First-principles data

formula & symmetry & case & method & remark & result \\
\hline
monoclinic Sn$_{3}$SeTe$_{2}$ & C2/c, monoclinic & under biaxial strain of -2.4% in the (001) plane & DFT (r2SCAN) & - & calculated band gap 0.00 eV \\
quaternary Heusler GaCoFeCr & - & - & DFT (r2SCAN) & - & interband ε2 (0.5 eV) 9.3; interband ε2 (0.75 eV) 33; interband ε2 (1 eV) 52; interband ε2 (1.25 eV) 35; interband ε2 (1.5 eV) 33; interband ε2 (2 eV) 33 \\
Cs2Te5 & Cmcm & - & r2SCAN + spin-orbit coupling & The undoped crystal's own electrons and holes change the coefficient by 10 μV/K or more up to 10¹⁸ per cm³ at 600 K and up to 10¹⁹ at 900 K, and the second set's often at heavier doping and lower temperature too. Those values, of which some even have their sign reversed, hang on the gap, and on giving electrons and holes the same relaxation time. r2SCAN usually makes a gap too narrow. HSE06 gives these bands a gap of 0.83 eV & undoped Seebeck coefficient (c, 300 K) 108 μV/K; undoped Seebeck coefficient (c, 600 K) 73 μV/K; undoped Seebeck coefficient (c, 900 K) 50 μV/K \\
tetragonal La$_{2}$CaO$_{2}$F$_{4}$ & I4/mmm, tetragonal & - & r2SCAN+rVV10 & - & density 5.18 g/cm³; energy above competing phases 17 meV/atom; cohesive energy 6.43 eV/atom \\